{"compound": "monoclinic Ta2O3Cl4", "space_group": "C2/m, monoclinic", "method": "r2SCAN+D4", "ρ [g/cm3]": 4.74}
{"compound": "Ca3Zr2Nb2N8", "space_group": "C2", "method": "LDA", "ρ [g/cm3]": 5.14}
{"compound": "rhombohedral Ba2NiSbO6", "space_group": "R-3m, rhombohedral", "method": "r2SCAN", "ρ [g/cm3]": 6.52, "energy above the convex hull of competing phases [meV per atom]": 0, "atomisation energy per atom [eV/atom]": 5.01}
{"compound": "cubic Cs2LiLuF6", "space_group": "Fm-3m, cubic", "method": "PBE", "ρ [g/cm3]": 5.26, "energy above the convex hull of competing phases [meV per atom]": 19, "atomisation energy per atom [eV/atom]": 4.71}